First-principles data

Ge₃SeS₂ in P2₁/m, S vacancy, at (0.73, 0.25, 0.95) on a 2e lattice site
functional: r2SCAN+rVV10 with HSE06 band edges
remark: further charges may be stable
zero phonon line (hole capture at charge -1): 0.49 eV
relaxation energy (hole capture at charge -1): 0.26 eV

Rb2AgAs3Se6 in P21/c, Ag on As's site, site 4e at 0.28 0.09 0.65
functional: r2SCAN+rVV10 with HSE06 band edges
zero phonon line (hole capture at charge -2): 1.14 eV
relaxation energy (hole capture at charge -2): 0.23 eV
mean phonon energy (hole capture at charge -2): 15 meV
lower bound on the Huang Rhys factor (hole capture at charge -2): 16.0
classical barrier to nonradiative capture (hole capture at charge -2): 0.88 eV
emission peak if radiative (hole capture at charge -2): 0.91 eV

beta-Si₃N₄, substitutional In on the Si site
functional: HSE06
remark: further charges may be stable
zero phonon line (electron capture at charge 0): 5.10 eV
relaxation energy (electron capture at charge 0): 0.86 eV
mean phonon energy (electron capture at charge 0): 88 meV
lower bound on the Huang Rhys factor (electron capture at charge 0): 9.9
classical barrier to nonradiative capture (electron capture at charge 0): 5.18 eV
emission peak if radiative (electron capture at charge 0): 4.23 eV

YSi₃N₅ in P2₁2₁2₁, antisite Si on the N sublattice, 4a site at (0.18, 0.7, 0.7)
functional: r2SCAN with HSE06 band edges
remark: further charges may be stable
zero phonon line (hole capture at charge -1): 2.72 eV
relaxation energy (hole capture at charge -1): 0.70 eV
mean phonon energy (hole capture at charge -1): 62 meV
emission peak if radiative (hole capture at charge -1): 2.02 eV
emission width at 300 K (hole capture at charge -1): 0.54 eV